Computed values

We ran MS0 on BeZnCd₂S₂Se₂ (space group No. 6) and found that its atomic volume is 22 Å³/atom.